We ran r²SCAN on Y₄MgRh₅ (No. 123) and found that its free-carrier plasma energy without interband screening is 4.34 eV, its unscreened plasma energy (minimum over polarisation directions) is 4.21 eV, its energy of the lowest-lying plasmon is 11.27 eV, its localized surface plasmon resonance quality factor −ε1/ε2 at 633 nm is 0.46, its solar absorptivity of the opaque material is 40 % and its VLT (10 nm film) is 42 %.
When Y₂NiGa₃ (No. 25) is calculated with r²SCAN, the free-carrier plasma frequency is 4.30 eV, the root mean square (RMS) electron velocity on the Fermi surface is 5.22 ×10⁵ m/s, the electrical resistivity times electron MFP is 15.1 ×10⁻¹⁶ Ω m², the lowest plasma frequency ωp is 2.48 eV, the maximum Drude plasma frequency is 6.16 eV and the electrical resistivity times electron mean free path (ρ·λ) for transport along the best axis is 7.73 ×10⁻¹⁶ Ω m².